Computed values

[r2SCAN+rVV10] film of Pb(001) on B-terminated VB2(0001): work of separation = 1.55 J/m², work of adhesion (at most twice the metal's surface energy) = 0.93 J/m², contact angle = 0 degrees, spacing = 2.41 Å
[r2SCAN+rVV10] MgF2(100) (P4_2/mnm)/Ag2SO4(111) (Fddd) interface: work of separation = 0.39 J/m², shortest distance across = 2.13 Å, interface dipole = 0.99 eV
[r2SCAN+rVV10] RuAl(110) on AlN(11−20) (wurtzite structure) (remark: this method failed its lab check): work of separation = 2.45 J/m², work of adhesion (at most twice the metal's surface energy) = 2.45 J/m², contact angle = 95 degrees
[r2SCAN+rVV10] Im-3m Mo(110) on P6222 TaGe2(10-10): work of separation = 4.05 J/m², shortest distance across = 2.55 Å, contact potential = 0.55 eV